Simulation summary

Pd5Te7 (C2/m) was studied in DFT (r2SCAN), where its formation energy from the elements equals -0.25 eV/atom.

Within r2SCAN and r2SCAN+rVV10, SrLa2Se4 (I-42d) (remark: signs depend on the cell's orientation) is found to have an electronic part of the linear electro-optic coefficient r41 of -0.55 pm/V and an electronic part of the linear electro-optic coefficient r63 of -0.54 pm/V.

Within HSE06+SOC, Li4Ba3Sb4 (Immm) is found to have a 300 K thermoelectric power (TEP) without doping of -14 uV/K, a 600 K thermoelectric power (TEP) without doping of -5 uV/K and a 900 K thermoelectric power (TEP) without doping of -7 uV/K.

Within DFT (r2SCAN), teepleite (Na2[B(OH)4]Cl) is found to have an average Bader volume per Na atom of 8.7 Å³, an average Bader volume per H atom of 2.3 Å³, an average Bader volume per B atom of 1.2 Å³, an average Bader volume per O atom of 16.6 Å³ and an average Bader volume per Cl atom of 31.0 Å³.

Within PET-OMat-S (machine-learned potential), Co3GaAl2In (C2/m) (under biaxial strain of -1.5% in the (001) plane) is found to have a cell volume per atom of 14.0 Å3/atom.

Within r2SCAN+rVV10, Ag(001) on ZrN(001) (rock salt structure) is found to have a work of separation (WoS) of 1.67 J/m², a work of adhesion (limited to the metal's work of cohesion) of 1.67 J/m², a contact angle of 73 degrees and an equilibrium interfacial distance d_0 of 2.68 Å.

Within r2SCAN shifted to the HSE06 gap, Rb2BiPaO6 (Fm-3m) is found to have a long-wavelength limit of the optical refractive index n_∞ of 2.12, an ε_∞ of 4.52, an optical constant n at 589 nm of 2.23, an Abbe number V_d of 12, a photon energy hν at the 1 per micron onset of direct absorption of 3.21 eV and a computed absorption edge offset above E_g of 0.37 eV.

Pt substituting for Ir (Pt_Ir) (site 2 of 2) in Mg3IrO6 (R-3) (1 in every 4 substituted) was studied in r2SCAN+D3(BJ)-ATM (remark: not the ground state), where its substitution energy equals 1.79 eV.

Within r2SCAN+SOC, valence-band holes in Al5O6(BO3) (Cmc21) (remark: The holes are so heavy that they may hop rather than move in bands, which the calculation assumes) is found to have a S (600 K, doping 1e+18 cm⁻³) of 800 uV/K, a S (600 K, doping 1e+19 cm⁻³) of 602 uV/K, a S (600 K, doping 1e+20 cm⁻³) of 403 uV/K and a S (600 K, doping 1e+21 cm⁻³) of 201 uV/K.

YNiGe3 (I4mm) was studied in DFT (r2SCAN), where its per-atom electron population of the occupied Y(4d) states equals 2.1, its occupied Y 4d band centre relative to E_F equals -3.53 eV, its per-atom electron population of the occupied Ni(3d) states equals 8.9, its occupied Ni 3d band centre relative to E_F equals -2.85 eV, its per-atom electron population of the occupied Ge(4s) states equals 1.4 and its occupied Ge 4s band centre relative to E_F equals -8.99 eV.

Ba3Zr2Se7 (I4/mmm) was studied in r2SCAN+rVV10, where its incompressibility equals 57 GPa.

Within DFT (r2SCAN), Fe3Co8Ga5 (R-3m) is found to have a Fermi-level density of states of 0.31 per eV per atom.